Compound	Symmetry	Functional	Remark	Result
SrRh2Sb2	#154	r²SCAN	-	volume of the unit cell (15 atoms) 368.8 Å³
Mn11IrRh3	#225	GGA-PBE	-	volume of the unit cell 1753 Å³; number of atoms in the cell 120
SrCuMnGe2	#119	TM	-	volume of the unit cell 186.5 Å³; number of formula units Z 2
bcc Au	-	LDA	-	volume of the unit cell 33.12 Å³; number of atoms in the cell 2
MnPdSb6	#12	r²SCAN	-	volume of the unit cell 860.2 Å³; number of atoms in the cell 32; volume per atom 26.88 Å³
LaIr2GeSi	#107	r²SCAN	-	volume of the unit cell (10 atoms) 181.7 Å³; volume per atom 18.17 Å³
CoS3	#58	r2SCAN+rVV10	-	volume of the unit cell 245.3 Å³; number of atoms in the cell 16
Nb2CCl2	#166	optB86b-vdW	-	volume of the unit cell (hexagonal axes, Z = 3) 239.2 Å³; volume per atom 15.95 Å³
CuFeInO4	P2/m	HSE06+D3	-	volume of the unit cell (Z = 2) 159.9 Å³
ZnSe	P4/nmm	LDA	doubtful: it relaxed to a cell whose proportions differ from the given one's by over 8%	volume of the unit cell 77.98 Å³; number of atoms in the cell 4; volume per atom 19.50 Å³
UAuSn	#194	GGA-PBEsol	-	volume of the unit cell 125.5 Å³; number of atoms in the cell 6
CrVO4-type InPO4	-	GGA-PBEsol	-	volume of the unit cell 293.0 Å³; number of formula units Z 4
MgZnSe2	#115	rev-vdW-DF2	-	volume of the unit cell 101.3 Å³; number of formula units Z 1; volume per atom 25.32 Å³
MgCr2O4	#227	BLYP	-	volume of the unit cell 605.4 Å³; number of formula units Z 8
PrY3H6	#164	r2SCANh	-	volume of the unit cell (20 atoms) 288.0 Å³; volume per atom 14.40 Å³
rock-salt HfN	-	HSE	-	volume of the unit cell 92.39 Å³; number of formula units Z 4
Li2NiGa4	#123	r²SCAN	-	volume of the unit cell (Z = 1) 106.6 Å³
hexagonal InGaO3	P63/mmc	r²SCAN	-	volume of the unit cell 115.8 Å³; number of atoms in the cell 10
AgAl3	#12	EAM (force field)	-	volume of the unit cell (Z = 4) 266.9 Å³; volume per atom 16.68 Å³
PdNi	#187	GGA-PBEsol	-	volume of the unit cell (2 atoms) 25.50 Å³; volume per atom 12.75 Å³
TbCo4Ga	P6/mmm	r²SCAN	-	volume of the unit cell 257.8 Å³; number of atoms in the cell 18
CsTlNiF6	#74	r2SCAN+U	-	volume of the unit cell 634.7 Å³; number of formula units Z 4
Mn2SnO4	#74	r2SCAN+U	-	volume of the unit cell (28 atoms) 352.8 Å³
Hf2SnSe6	#164	PET-MAD-S 1.6+D3(BJ) (machine-learned potential)	-	volume of the unit cell 230.4 Å³; number of formula units Z 1; volume per atom 25.60 Å³